crystal  symmetry  case  experiment  theory  resistivity at 300 K [μΩ cm]
orthorhombic CaAu  Cmcm  -  -  PBEsol+SOC  18
orthorhombic NiGe  Pnma  -  NiGe (Pnma): resistivity 15 μΩ cm (film)  r²SCAN  11
orthorhombic Sc2Pt  Pnma  -  -  r²SCAN  120
cubic BaPdSi  P213  -  -  r²SCAN  39
hexagonal MgRhSi  P-62m  constrained to the MgRhGa lattice  -  GGA-PBEsol  47
orthorhombic HfZnGaAl  Pmmm  -  -  r²SCAN  7
orthorhombic MoAlSi  Fdd2  constrained to the TaAlSi lattice  -  r²SCAN  46
cubic Al3Sn  Pm-3m  -  -  GGA-PBEsol  8
hexagonal Sc3P2Te  P63/mmc  -  -  PBEsol+SOC  17
hexagonal YPtIn  P-62m  -  -  PBEsol+SOC  49
trigonal TiVN  P3m1  -  -  r²SCAN  38
WRu2Li  Fm-3m  -  -  r²SCAN  19
trigonal Mg2Y3In  P-3m1  -  -  r²SCAN  45
cubic HfRuRhIn  F-43m  -  -  GGA-PBEsol  10
orthorhombic La2AlSi  Pmc21  -  -  r²SCAN  103
orthorhombic TiTaW6  Amm2  -  -  r²SCAN  6
orthorhombic RuIr  Pmma  -  -  r²SCAN  8
orthorhombic NiCuAuZn  Pmmm  -  -  r²SCAN  5
hexagonal HfZr2MoN4  P-6m2  -  -  r²SCAN  127
tetragonal PtAu2Zn  P4/mmm  -  -  GGA-PBEsol  10
tetragonal CaAg2Ge2  I4/mmm  -  -  r²SCAN  12
tetragonal Re2Al  I4/mmm  -  -  GGA-PBEsol  14